Computed values

crystal	space group	case	functional	remark	result	measured
Ta2NiRuSn2	I-42d	-	HSE06+SOC	-	undoped Seebeck coefficient (600 K) -136 μV/K; undoped Seebeck coefficient (900 K) -154 μV/K	-
cubic YB₆(111)/tetragonal AgAlS₂(103) stack	-	-	r²SCAN+rVV10	this method failed a lab check: work of separation	work of separation 1.07 J/m²	-
NbCoSe2	P-4m2	-	HSEsol	-	net magnetic moment 0.18 μB/atom	-
Ge₃La₂Ni₂	Cmcm	-	r2SCAN	-	absorption of a small sphere in water (400 to 700 nm) 14 μm²/μm³; absorption of a small sphere in water (700 to 1350 nm) 5.2 μm²/μm³	-
InO₉V₃	C2/c	-	r2SCAN	-	mean Bader charge (In) 2.12 e; mean Bader charge (V) 2.31 e; mean Bader charge (O) -1.01 e	-
Cd₂F₂O₃Se	Pnma	-	r2SCAN	-	hole mass (along a) 2.8 m_e; hole mass (along b) 5.1 m_e; hole mass (along c) 18 m_e	-
BeCdSeTe	Pmm2	-	PBEsol	-	lowest optical phonon at the zone centre (negative if imaginary) 64.28 cm⁻¹	-
NO₄Pr	Aem2	-	HSE06	4f levels left out	computed least direct gap 4.84 eV	-
body-centered cubic Li(100)/cubic AlP(100) interface	-	-	r²SCAN+rVV10 with HSE06 band edges	this method failed a lab check: a barrier's change between two metals on one substrate	electron barrier 0.35 eV; hole barrier 1.92 eV	-
As₂Sn₂Sr	R3̄m	-	r²SCAN+rVV10	-	states at the Fermi level 0.017 per eV per atom	-
monolayer arsenene on W(100)	-	-	r²SCAN+rVV10	the sheet didn't stay whole	unrelaxed work of separation 5.125 J/m²; spacing 1.784 Å; work function of the contact 4.226 eV; change of vacuum level on adding the sheet 0.094 eV	-
Hg₃Rb₂S₈Ti₂	P1̄	-	PET-MAD-S 1.6 (machine-learned potential)	-	bulk modulus 17 GPa	-
stannite CdCu₂S₄Sn (001) surface	I4̄2m	outermost layer a half layer of Cu, subsurface 2 S, from the bulk band edges	HSE06	-	surface ionization energy 5.52 eV	-
Pr(SO4)(OH)	P21/c	-	r2SCAN	-	elastic constant (C46) 16.8 GPa	-
Cs2CdTe2	Ibam	-	r²SCAN+rVV10	-	formation energy -1.09 eV/atom	-
Co₈Mo	I4/mmm	-	PBEsol	without LO-TO splitting	highest zone-center phonon frequency 285 cm-1	-
AgIn₆Sn	P4/mmm	-	r²SCAN+D3(BJ)	-	computed band gap 0.00 eV	-
FeNi₇	Fm3̄m	-	r2SCAN	-	permittivity at 633 nm (ε1) -15; permittivity at 633 nm (ε2) 26	-
AgBaO₄	P1̄	-	PBEsol	doubtful: it relaxed to a cell whose proportions differ from the given one's by over 8%; without LO-TO splitting	highest zone-center phonon frequency 1200 cm-1	-
BrCl₃CsMgRb	I4mm	+3% biaxial strain in the (001) plane	PBEsol+D3(BJ)+SOC	without LO-TO splitting	highest zone-center phonon frequency 291 cm-1	-
Ag3Ru4	R-3m	-2% biaxial strain in the (0001) plane	r2SCAN	-	density of states within about 0.2 eV of the Fermi level 0.942 states/eV per atom; energy relative to the unstrained cell 18.40 meV/atom; mean in-plane stress, positive in tension -10.22 GPa	-
PSeSi	C2	scheme: MBD, parts: layers	HSE06+MBD (on r²SCAN+rVV10's structures)	-	exfoliation energy in HSE06+MBD 10.9 meV/Å²	-
Eu2PtH4	I4/mmm	-	HSE06	-	computed band gap 0.46 eV	-
InSb2S4Cl	C2/m	Cl on S's site, site 4i at 0.29 0 0.65, in the growth that favours it most	r²SCAN+rVV10 with HSE06 band edges	further charges may be stable	formation energy with Fermi level at valence band top (charge +1) -1.16 eV; formation energy with Fermi level at valence band top (charge -1) 3.14 eV	-
Hf₂N₂Y (001) surface	Immm	-	r2SCAN	-	surface energy 1.90 J/m2	-
As₂CaPd₂Sc	P6₃/mmc	-	r2SCAN	-	volume 19.1 Å³/atom	-
Cu₄Si₂Sr (001) surface	Cmmm	slab: large	RPBE	-	adsorption energy of C by RPBE 2.45 eV	-
Cs₄H₁₀Mg₃	Cmce	Vac_Cs, site 8f at 0 0.05 0.36, in equilibrium with the phases into which the crystal would decompose	r²SCAN with HSE06 band edges	-	formation energy with Fermi level in mid gap 2.12 eV	-
Br₅ClCs₂Ge	I4mm	Sn_Ge, 1 in 4	RS-DDH	doubtful	computed widest gap near the Fermi level 3.109 eV	-
CdS	R3m	at 4.5 GPa	HSE06	-	mean electron effective mass 0.17 m_e	CdS (wurtzite, P63mc) at ambient pressure: electron mass 0.21 m_e (300 K)
cubic RuSi(100)/orthorhombic PbBr₂(100) stack	-	-	r²SCAN+rVV10	-	work of separation 0.76 J/m²; shortest distance across 2.60 Å; interface dipole -0.28 eV	-
β-LaS₂ (100) surface	-	outermost layer a half layer of S, subsurface a half layer of S, LaS, LaS and S	r2SCAN	-	outer atoms move out from slab middle (S) -0.12 Å	-